Calculated properties

r2SCAN gives BeNi$_{2}$Zn (Fm$\bar{3}$m) a unit-cell volume (16 atoms) of 164.8 Å³.
PET-OMat-S (machine-learned potential) gives AsGeRu$_{6}$ (R$\bar{3}$m) a unit-cell volume (hexagonal axes, 24 atoms) of 343.8 Å³ and a volume per atom of 14.33 Å³.
PBE predicts that KO$_{3}$Ta (R$\bar{3}$) has a unit-cell volume (hexagonal axes) of 473.2 Å³ and a number of atoms in the cell of 30.
revPBE gives marcasite-type CrSb$_{2}$ a unit-cell volume (6 atoms) of 141.7 Å³.